Calculated properties

According to DFT (PBEsol), tetragonal TiRuAgAl [I4̄m2] has a density of states within about 0.4 eV of the Fermi level of 0.760 states/eV per atom.

At the MS2 level, GeSi8C3 [P3m1] shows a density of states within about 0.4 eV of the Fermi level of 0.147 states/eV per atom.